Computed values

According to GGA-PBE, KB5C (Ima2) has a mass density of 2.47 g/cm^3, a ΔE vs. competing phases of 23 meV/atom and an E_coh of 5.82 eV per atom.
According to r²SCAN, K3W4O12 (P4/mmm) has a mass density of 7.35 g/cm^3, an E_coh of 5.95 eV per atom and a total density of states (TDOS) at EF of 0.18 per eV per atom.